Simulation summary

Calculations on Sc2OSe2 (#72) with DFT-r2SCAN yield a heat of formation of -2.5 eV per atom. Calculations on a random alloy of Ga0.75Cu0.25N (P63mc) with DFT-r2SCAN yield an atomic volume of 11 A^3/atom. Calculations on Cl on the O site adjacent to Li on the Ga site (ClO–LiGa) in β-gallia (#12) with DFT-r2SCAN (remark: the host may rearrange around Cl_O–Li_Ga(+2)) yield a pair binding energy for Cl_O^• + Li_Ga^• → (Cl_O-Li_Ga)^•• (energy cost of separating the pair) of 0.55 eV. Calculations on LiCu2O2 (#62) with DFT-r2SCAN yield a valence-band separation E_v1 − E_v2 within the VBM spin channel of 0.00 eV. Calculations on C on the As site (CAs) in SrCa8As6 (#148) with r2SCAN+rVV10 with HSE06 band edges yield a (+/0) donor level above the valence band of 0.21 eV, a (+/0) donor level below the conduction band of 1.84 eV, a (0/−) acceptor level above the valence band of 0.94 eV and a (0/−) acceptor level below the conduction band of 1.11 eV. Calculations on Rb3HTe (#221) with r2SCAN+rVV10 yield a bulk modulus of 16 GPa. With DFT-HSE06, we obtain for the Se self-interstitial (Se_i) in cadmium(II) selenide (#186) a (2+/+) double donor level above the valence band of 0.33 eV, a (2+/+) double donor level below the conduction band of 1.22 eV, a (+/0) donor level above the valence band of 0.40 eV and a (+/0) donor level below the conduction band of 1.15 eV. Calculations on Cd4HgS5 (R3m) (at 8 GPa) with DFT-r2SCAN (remark: without LO-TO splitting) yield a highest Γ-point phonon frequency of 339 cm⁻¹. Calculations on SrTiGe2O7 (#5) with DFT-r2SCAN (remark: signs depend on the cell's orientation) yield an electronic term of the EO tensor element r32 of -0.77 pm/V, an electronic term of the EO tensor element r43 of -0.77 pm/V, an electronic term of the EO tensor element r22 of 0.22 pm/V, an electronic term of the EO tensor element r41 of 0.78 pm/V, an electronic term of the EO tensor element r12 of 0.03 pm/V and an electronic term of the EO tensor element r52 of 0.77 pm/V. Calculations on CaAuSb(0001) surface (#194) (outermost layer half a layer of Ca, subsurface AuSb) with DFT-r2SCAN yield an E_surf of 0.7 J/m2. With DFT-HSE06, we obtain for Cu2Br3F (#12) a maximum magnitude of the atomic-sphere moment μ(Cu) of 0.69 μB and a maximum magnitude of the atomic-sphere moment μ(Br) of 0.17 μB. With DFT-HSE06, we obtain for Sc6NpO12 (R-3) a calculated minimum direct band gap of 4.04 eV and a calculated band gap in the presence of spin-orbit coupling of 3.67 eV. With DFT-PBEsol, we obtain for Mg4IrPtIn2 (#187) a c33 of 141.8 GPa, a c44 of 23.50 GPa, a polycrystalline Poisson's ratio ν (Hill average) of 0.348, a speed of sound (longitudinal, polycrystalline) of 4.149 km s⁻¹, a speed of sound (shear waves, polycrystal) of 2.001 km s⁻¹ and a Debye temperature from elastic constants of 250.0 K. With r2SCAN+rVV10, we obtain for Cs2CuNbS4 (#70) an EFG V_zz (Cs) of -4.46 ×10²¹ V/m², a cesium electric field gradient (EFG) asymmetry parameter of 0.97, a Cs quadrupolar coupling magnitude of 0.370 MHz, a highest-frequency Cs NQR line of 0.071 MHz, an EFG V_zz (Cu) of -1.45 ×10²¹ V/m² and a copper electric field gradient (EFG) asymmetry parameter of 0.18. Calculations on Pb3SnTe4 (#221) with DFT-HSE06 yield a calculated minimum direct band gap of 0.38 eV and a calculated band gap in the presence of spin-orbit coupling of 0.00 eV. With DFT-HSE06, we obtain for Al on the Sn site adjacent to In on the Sn site (AlSn–InSn) in rutile stannic oxide (remark: another spin is within 0.1 eV) a total magnetic moment in charge state 0 of 2 μB.